First-principles data

formula, symmetry, theory, compression modulus [GPa]
Mo3Au2, I4/mmm, HSE06, 184
Ti8CoAg3, P4/mmm, r2SCAN, 125